Computed values

With DFT (PBEsol), we obtain for B2Ir3U (space group #191) (+1.5% uniaxial strain along [0001], other dimensions held) a mean nearest-neighbour (NN) spacing of 2.375 Å, a shortest U nearest-neighbour distance of 3.112 Å and a longest U bond length in the first coordination shell of 3.190 Å.
With r2SCAN meta-GGA, we obtain for Pd7V (space group #139) (+2% uniaxial strain along [110], other dimensions held) a mean nearest-neighbour (NN) spacing of 2.702 Å, a shortest V nearest-neighbour distance of 2.681 Å and a longest V bond length in the first coordination shell of 2.817 Å.
Calculations on CTaV (space group #11) (on the lattice of TiTaC) with r2SCAN meta-GGA yield a mean nearest-neighbour (NN) spacing of 2.123 Å and a V-site bond length averaged over the 3 nearest neighbours of 2.087 Å.
With HSE06 hybrid DFT, we obtain for a (001)-oriented O5TiV2 surface (space group #63) (4.9 Å film) a mean nearest-neighbour (NN) spacing of 1.842 Å, a film thickness (nucleus to nucleus) of 3.173 Å and a closest atom–atom distance of 1.760 Å.
Calculations on HfO3Sn (space group #160) (-4.5% biaxial strain in the (0001) plane, other dimensions held) with r2SCAN meta-GGA yield a mean nearest-neighbour (NN) spacing of 2.015 Å, a shortest Sn nearest-neighbour distance of 2.215 Å and a longest Sn bond length in the first coordination shell of 2.215 Å.
With r²SCAN+D3(BJ), we obtain for S5TeV2W (space group #8) (on the lattice of WMo2S5Te) a mean nearest-neighbour (NN) spacing of 2.389 Å and a V-site bond length averaged over the 6 nearest neighbours of 2.410 Å.
With DFT (PBEsol), we obtain for AgFe2SbTe4 (space group #39) (+2.4% biaxial strain in the (001) plane, other dimensions held) a mean nearest-neighbour (NN) spacing of 2.612 Å, a shortest Fe nearest-neighbour distance of 2.537 Å and a longest Fe bond length in the first coordination shell of 2.600 Å.
With HSE06 hybrid DFT, we obtain for the (010) surface of Cs2AgNbS4 (space group Fddd) (14.1 Å film) a mean nearest-neighbour (NN) spacing of 2.615 Å, a film thickness (nucleus to nucleus) of 12.89 Å and a closest atom–atom distance of 2.264 Å.
Calculations on a (101)-oriented AsBaSc surface (space group #129) (7.9 Å film) with r2SCAN meta-GGA yield a mean nearest-neighbour (NN) spacing of 2.893 Å, a film thickness (nucleus to nucleus) of 6.674 Å and a closest atom–atom distance of 2.650 Å.
With r2SCAN meta-GGA, we obtain for the (0001) surface of Mg4Pt3 (space group R-3m) (7.1 Å film) a mean nearest-neighbour (NN) spacing of 2.660 Å, a film thickness (nucleus to nucleus) of 5.312 Å and a closest atom–atom distance of 2.656 Å.
Calculations on GaAlB2N4 (space group Cm) (-2.4% biaxial strain in the (100) plane, other dimensions held) with r2SCAN meta-GGA yield a mean nearest-neighbour (NN) spacing of 1.644 Å, a shortest N nearest-neighbour distance of 1.511 Å and a longest N bond length in the first coordination shell of 1.867 Å.
Calculations on Ga2SSe2 (space group #8) (-4.5% biaxial strain in the (100) plane, other dimensions held) with r²SCAN+D3(BJ) yield a mean nearest-neighbour (NN) spacing of 2.334 Å, a shortest S nearest-neighbour distance of 2.246 Å and a longest S bond length in the first coordination shell of 2.503 Å.
Calculations on AgAu2Zn (space group #166) (on the lattice of Au2AgAl) with DFT (PBEsol) yield a mean nearest-neighbour (NN) spacing of 2.707 Å and a Zn-site bond length averaged over the 12 nearest neighbours of 2.825 Å.
With DFT (PBEsol), we obtain for a (100)-oriented Al4InSb5 surface (space group #82) (14.8 Å film) a mean nearest-neighbour (NN) spacing of 2.695 Å, a film thickness (nucleus to nucleus) of 13.73 Å and a closest atom–atom distance of 2.636 Å.
Calculations on AuCl4Ga (space group #2) (on the lattice of HgGaCl4) with rev-vdW-DF2 yield a mean nearest-neighbour (NN) spacing of 2.223 Å and an Au-site bond length averaged over the 2 nearest neighbours of 2.345 Å.
With r2SCAN meta-GGA, we obtain for Ir5Ni (space group Cmmm) (on the lattice of Ir5Pt) a mean nearest-neighbour (NN) spacing of 2.707 Å and a Ni-site bond length averaged over the 12 nearest neighbours of 2.739 Å.
With DFT (PBEsol), we obtain for Al2As2GaP (space group #44) (-3% biaxial strain in the (100) plane, other dimensions held) a mean nearest-neighbour (NN) spacing of 2.347 Å, a shortest As nearest-neighbour distance of 2.395 Å and a longest As bond length in the first coordination shell of 2.406 Å.
Calculations on BaO8Pd4 (space group #166) (on the lattice of BaNi4O8) with r2SCAN meta-GGA yield a mean nearest-neighbour (NN) spacing of 2.019 Å and a Pd-site bond length averaged over the 6 nearest neighbours of 2.020 Å.
With r²SCAN+D3(BJ), we obtain for AsBi3S2Te4 (space group #160) (on the lattice of Bi3SbS2Te4) a mean nearest-neighbour (NN) spacing of 2.948 Å and an As-site bond length averaged over the 3 nearest neighbours of 2.662 Å.
With r2SCAN meta-GGA, we obtain for Zr2Zn2GaSn (space group P-6m2) (on the lattice of Zr2Zn2GaAl) a mean nearest-neighbour (NN) spacing of 2.631 Å and a Sn-site bond length averaged over the 3 nearest neighbours of 2.479 Å.
With DFT (PBEsol), we obtain for PbZnSnS3 (space group P3m1) (on the lattice of PbCdSnS3) a mean nearest-neighbour (NN) spacing of 2.687 Å and a Zn-site bond length averaged over the 6 nearest neighbours of 2.696 Å.
Calculations on S2SeTeZr2 (space group #156) (+1.5% biaxial strain in the (0001) plane, other dimensions held) with r²SCAN+D3(BJ) yield a mean nearest-neighbour (NN) spacing of 2.672 Å, a shortest Zr nearest-neighbour distance of 2.598 Å and a longest Zr bond length in the first coordination shell of 2.903 Å.
With r²SCAN+D3(BJ), we obtain for MgO4Sn3 (space group #107) (on the lattice of CdSn3O4) a mean nearest-neighbour (NN) spacing of 2.070 Å and a Mg-site bond length averaged over the 4 nearest neighbours of 1.994 Å.
With DFT (PBEsol), we obtain for BaCd4O6Sr (space group #12) (on the lattice of BaSrCa4O6) a mean nearest-neighbour (NN) spacing of 2.423 Å and a Cd-site bond length averaged over the 6 nearest neighbours of 2.431 Å.
With r2SCAN meta-GGA, we obtain for Br3CsIn (space group #44) (-4.5% biaxial strain in the (001) plane, other dimensions held) a mean nearest-neighbour (NN) spacing of 2.770 Å, a shortest Cs nearest-neighbour distance of 3.551 Å and a longest Cs bond length in the first coordination shell of 3.774 Å.
Calculations on the (10-10) surface of InNiF6 (space group R-3) (7.3 Å film) with r2SCAN meta-GGA yield a mean nearest-neighbour (NN) spacing of 1.850 Å, a film thickness (nucleus to nucleus) of 8.645 Å and a closest atom–atom distance of 1.709 Å.
With r2SCAN meta-GGA, we obtain for Fe2SnZr (space group #225) (on the lattice of ZrRu2Sn) a mean nearest-neighbour (NN) spacing of 2.788 Å and a Fe-site bond length averaged over the 8 nearest neighbours of 2.788 Å.
With HSE06 hybrid DFT, we obtain for ilmenite NiTiO3 (space group R-3) (+2% uniaxial strain along [0001], other dimensions held) a mean nearest-neighbour (NN) spacing of 1.903 Å, a shortest Ti nearest-neighbour distance of 1.861 Å and a longest Ti bond length in the first coordination shell of 2.107 Å.
With DFT (PBEsol), we obtain for the (11-20) surface of ZrNb2CrC4 (space group R3m) (4.7 Å film) a mean nearest-neighbour (NN) spacing of 2.046 Å, a film thickness (nucleus to nucleus) of 3.358 Å and a closest atom–atom distance of 1.805 Å.
With r2SCAN meta-GGA, we obtain for a (100)-oriented Ga2LaZr2 surface (space group #139) (8.5 Å film) a mean nearest-neighbour (NN) spacing of 2.768 Å, a film thickness (nucleus to nucleus) of 6.403 Å and a closest atom–atom distance of 2.508 Å.
Calculations on AgGaNiSr (space group #160) (on the lattice of SrNiCuGa) with r2SCAN meta-GGA yield a mean nearest-neighbour (NN) spacing of 2.633 Å and an Ag-site bond length averaged over the 6 nearest neighbours of 2.602 Å.
Calculations on a (010)-oriented MoTa2W4 surface (space group #8) (11.2 Å film) with r2SCAN meta-GGA yield a mean nearest-neighbour (NN) spacing of 2.701 Å, a film thickness (nucleus to nucleus) of 9.082 Å and a closest atom–atom distance of 2.656 Å.